At the r²SCAN level, O5PRu (C2/c, No. 15) (for T = 300 K) shows a cubic anharmonicity of the forces at classical thermal amplitudes as a percentage of the harmonic term of 14, a four-phonon scattering as a percentage of all scattering of heat-carrying phonons of 16 and a coherences' conductivity κ_C as a percentage of total lattice thermal conductivity of 4.
At the r²SCAN level, CeCrS3 (Pnma, No. 62) (for T = 600 K) shows a cubic anharmonicity of the forces at classical thermal amplitudes as a percentage of the harmonic term of 22, a four-phonon scattering as a percentage of all scattering of heat-carrying phonons of 9 and a coherences' conductivity κ_C as a percentage of total lattice thermal conductivity of 10.
According to r2SCAN+rVV10, Se8VW3 (P-6m2, No. 187) (for T = 300 K) has a cubic anharmonicity of the forces at classical thermal amplitudes as a percentage of the harmonic term of 13, a four-phonon scattering as a percentage of all scattering of heat-carrying phonons of 2 and a coherences' conductivity κ_C as a percentage of total lattice thermal conductivity of 0.00.
According to r2SCAN+rVV10, ordered Rb1.5K0.5S (P-4m2, No. 115) (for T = 300 K) has a cubic anharmonicity of the forces at classical thermal amplitudes as a percentage of the harmonic term of 28, a four-phonon scattering as a percentage of all scattering of heat-carrying phonons of 12 and a coherences' conductivity κ_C as a percentage of total lattice thermal conductivity of 5.